Computed values

We ran DFT-r2SCAN on ZrMnZn3Hg (R3m) (+2.4% uniaxial strain along [0001], other dimensions held) and found that its net spin moment is 0.35 μB/atom.

We ran PET-OMat-S (machine-learned potential) on Ba2IrNiO6 (Fm-3m) and found that its mean atomic volume is 13.6 Å^3/atom.

We ran r2SCAN+rVV10 with HSE06 band edges on R-3 CaPtF6(01-12) on P63mc InN(10-10) and found that its barrier height for holes going from the film to the substrate is -2.46 eV and its barrier height for electrons going from the substrate to the film is 1.50 eV.

We ran r2SCAN + SOC on BiFeO3 (R-3) and found that its O orbital magnetic moment (spin quantization axis along [1 0.49 0.01]) is 0.000 Bohr magnetons.

When CaY2Te4 (P2/m) is calculated with r2SCAN+rVV10, the per-atom electron population of the occupied Y(4d) states is 1.8, the per-atom electron population of the occupied Te(5s) states is 1.8, the occupied Te 5s band center relative to the valence band maximum is -10.48 eV, the per-atom electron population of the occupied Te(5p) states is 4.8 and the occupied Te 5p band center relative to the valence band maximum is -2.05 eV.

We ran DFT-r2SCAN on Sc6SbSe5 (C2/m) and found that its crystallographic density D_x is 5.13 g/cm^3, its energy above the convex hull of competing phases is 41 meV/atom, its energy of cohesion is 4.96 eV atom⁻¹ and its DOS at E_F is 0.55 per eV per atom.

When TiCr2Mn3 (P4/mmm) is calculated with DFT-r2SCAN, the abs. cross section per particle volume (small sphere in water, 400–700 nm) is 14 μm²/μm³ and the abs. cross section per particle volume (small sphere in water, 700–1350 nm) is 7.7 μm²/μm³.

When MgCu6Al8 (R-3) is calculated with DFT-r2SCAN, the Bader volume averaged over Mg sites is 5.6 Å³, the Bader volume averaged over Cu sites is 22.7 Å³ and the Bader volume averaged over Al sites is 10.0 Å³.